Computed values

formula & symmetry & system & functional & RPBE-calculated oxygen adsorption energy ΔE_O* [eV] \\
\hline
orthorhombic CoNi$_{2}$ & Cmcm & (001) face & RPBE & 0.17 \\
tetragonal Ti$_{5}$Si$_{4}$ & P4$_{1}$2$_{1}$2 & (110) face & RPBE & -2.53 \\
ZrAl2Ge & I4/mmm & (112) surface & RPBE & -1.24 \\